DFT results

| compound | space group | functional | remark | onset of direct absorption at 1 per μm [eV] | theoretical onset above band gap [eV] | onset of direct absorption at 10 per μm [eV] | direct absorption at 589 nm [per μm] | efficiency of an ideal solar cell 0.5 μm thick by direct absorption [%] |
|---|---|---|---|---|---|---|---|---|
| C$_{7}$H$_{8}$ClNO$_{6}$ | No. 2 | r2SCAN+rVV10 shifted to the HSE06 gap | - | 4.64 | 0.03 | 4.70 | 0.00 | 0.0 |
| Ba(NH$_{3}$)$_{2}$S$_{2}$ | No. 2 | r2SCAN+rVV10 shifted to the HSE06 gap | - | 3.38 | 0.52 | 5.39 | 0.00 | 1.4 |
| CsPmMo$_{2}$O$_{8}$ | No. 164 | r2SCAN shifted to the HSE06 gap | 4f levels left out | 5.63 | 0.07 | 5.77 | 0.00 | 0.0 |
| CsAlPH | No. 186 | r2SCAN shifted to the HSE06 gap | - | 3.01 | 0.45 | 3.74 | 0.00 | 3.8 |
| CsYZnO3 | Cmcm | r2SCAN shifted to the HSE06 gap | - | 4.78 | 0.17 | 5.81 | 0.00 | 0.0 |
| Si(SO$_{4}$)$_{2}$ | No. 12 | r2SCAN+rVV10 shifted to the HSE06 gap | - | 8.42 | 1.03 | 8.87 | 0.00 | 0.0 |
| NaBaAgH$_{4}$ | No. 156 | r2SCAN shifted to the HSE06 gap | - | 3.65 | 0.37 | 3.67 | 0.00 | 0.6 |
| Er$_{2}$(C$_{2}$O$_{4}$)(HPO$_{3}$)$_{2}$·4H$_{2}$O | No. 2 | r2SCAN shifted to the HSE06 gap | 4f levels left out | 5.70 | 0.08 | 6.43 | 0.00 | 0.0 |
| Na$_{5}$NbS$_{4}$Cl$_{2}$ | No. 38 | r2SCAN+rVV10 shifted to the HSE06 gap | - | 3.23 | 0.03 | 3.64 | 0.00 | 2.6 |
| LaNdCl$_{6}$ | No. 174 | r2SCAN+rVV10 shifted to the HSE06 gap | 4f levels left out | 5.77 | 0.08 | 5.89 | 0.00 | 0.0 |
| C$_{13}$H$_{12}$O$_{4}$ | No. 4 | r2SCAN+rVV10 shifted to the HSE06 gap | - | 4.03 | 0.25 | 4.83 | 0.00 | 0.0 |
| Cs4TeO5 | I4 | r2SCAN shifted to the HSE06 gap | - | 4.11 | 0.63 | 4.65 | 0.00 | 0.1 |
| NaCdVO$_{4}$ | No. 63 | r2SCAN shifted to the HSE06 gap | - | 4.85 | 0.49 | 5.15 | 0.00 | 0.0 |
| Cs$_{2}$AgNbS$_{4}$ | No. 70 | r2SCAN+rVV10 shifted to the HSE06 gap | - | 3.29 | 0.11 | 3.50 | 0.00 | 2.3 |
| K2NaPuCl6 | P21/c | r2SCAN+rVV10 shifted to the HSE06 gap | - | 6.09 | 2.34 | 6.34 | 0.00 | 0.0 |
| Tl2MnBrCl3 | Immm | r2SCAN+U+rVV10 shifted to the HSE06 gap | - | 4.53 | 0.33 | 4.93 | 0.00 | 0.0 |
| SrBi$_{2}$HfO$_{6}$ | No. 146 | r2SCAN shifted to the HSE06 gap + SOC | - | 3.54 | 0.03 | 3.63 | 0.00 | 1.1 |
| BaLaCoNbO$_{6}$ | No. 1 | r2SCAN+U shifted to the HSE06 gap | - | 3.98 | 0.28 | 4.40 | 0.00 | 0.0 |
| Li$_{2}$TlBr$_{3}$ | No. 115 | r2SCAN shifted to the HSE06 gap + SOC | - | 4.28 | 0.55 | 4.53 | 0.00 | 0.0 |
| TlBCl$_{4}$ | No. 114 | r2SCAN shifted to the HSE06 gap + SOC | - | 5.30 | 0.06 | 5.40 | 0.00 | 0.0 |
| strontium selenite | No. 1 | r2SCAN shifted to the HSE06 gap | - | 5.88 | 0.08 | 6.30 | 0.00 | 0.0 |
| Tl2SiS3 | P-1 | r2SCAN+rVV10 shifted to the HSE06 gap | - | 2.88 | 0.23 | 3.24 | 0.00 | 5.7 |
| YNb$_{3}$(PO$_{4}$)$_{6}$ | No. 146 | r2SCAN shifted to the HSE06 gap | - | 4.63 | 0.03 | 4.74 | 0.00 | 0.0 |
| BaGaH4I | C2/m | r2SCAN shifted to the HSE06 gap | - | 4.62 | 0.62 | 4.95 | 0.00 | 0.0 |
| K3ScNb2O8 | P-3m1 | r2SCAN shifted to the HSE06 gap | - | 5.70 | 0.12 | 6.12 | 0.00 | 0.0 |
| Li2CdW2O8 | P-1 | r2SCAN shifted to the HSE06 gap | - | 5.03 | 0.39 | 5.31 | 0.00 | 0.0 |
| iron phosphate | No. 82 | r2SCAN+U shifted to the HSE06 gap | - | 4.52 | 0.04 | 4.55 | 0.00 | 0.0 |
| SrFeF5 | Cm | r2SCAN+U shifted to the HSE06 gap | - | 5.28 | 0.20 | 6.13 | 0.00 | 0.0 |
| RbTlGeS$_{3}$ | No. 12 | r2SCAN+rVV10 shifted to the HSE06 gap | - | 3.05 | 0.50 | 3.29 | 0.00 | 3.4 |
| Na$_{2}$NpF$_{8}$ | No. 139 | r2SCAN shifted to the HSE06 gap | - | 4.59 | 1.37 | 4.88 | 0.00 | 0.5 |
| FeSnSbO6 | P-31c | r2SCAN+U shifted to the HSE06 gap | - | 3.57 | 0.06 | 3.69 | 0.00 | 1.0 |
| Cs$_{2}$LiWF$_{6}$ | No. 59 | r2SCAN+U shifted to the HSE06 gap | - | 5.48 | 1.76 | 8.34 | 0.00 | 0.0 |